{"formula": "trigonal Be2VO4H", "sg": "P-3m1", "xc": "r2SCAN+rVV10", "D_calc [g/cm³]": 3.70, "energy above the convex hull of competing phases [meV atom⁻¹]": 54, "atomization energy per atom [eV atom⁻¹]": 5.82}